crystal	symmetry	system	method	theoretical gap at face [eV]
C10H12Br10S8	P-1	(001) surface, ending in H over H and C	r2SCAN+rVV10	1.33
Ca2HfSnN4	P2/m	(31-1) surface, ending in N (out of Ca2HfSnN4) over Ca2HfSnN3 (out of Ca2HfSnN4) and Ca2HfSnN4	DFT-r2SCAN	0.46
Mg2NiO4	Imma	(1 1 0) surface, terminated by half a layer of Mg over MgNiO4	r2SCAN+U	0.64
In4GeS4	Pa-3	(1 0 0) surface, terminated by S over 2 In	DFT-r2SCAN	1.40
SiP2O7	P63/m	(10-10) surface, terminated by 2 O (out of P2O3) over P2O (out of P2O3) and 2 O	DFT-r2SCAN	4.62
LiMo2SbO8	C2/c	(1 0 -1) surface, terminated by 2 O over O	DFT-r2SCAN	2.09
Pb2HgCrO6	P-1	(001) surface, ending in O over PbO	r2SCAN+rVV10	1.98
Pb3SI3Br	P21/m	(1 0 0) surface, terminated by I over I and Pb	r2SCAN+rVV10	2.21
Bi2P4O13	C2/c	(2 0 -1) surface, terminated by O over O and 2 O	DFT-r2SCAN	4.33
YSnF7	P21/c	(1 0 -1) surface, terminated by YF2 over 3 F	DFT-r2SCAN	4.98
Ba6Mg7F26	Immm	(0 0 1) surface, terminated by Mg over 4 F and 3 Ba	DFT-r2SCAN	7.17
BaUTiO6	P21/c	(1 0 0) surface, terminated by Ba over O	DFT-r2SCAN	2.01
Ta9NbO25	I-4	(1 0 0) surface, terminated by half a layer of O over TaO	DFT-r2SCAN	2.98
2H-CuCrO2	-	(10-10) surface, terminated by CuO2 over 2 Cr	r2SCAN+U	1.42
Ba3O2S	P-3m1	(10-12) surface, ending in Ba over O	DFT-r2SCAN	1.96
Ca3La2Si4	P21/c	(1 1 -1) surface, terminated by half a layer of Ca over La	DFT-r2SCAN	0.13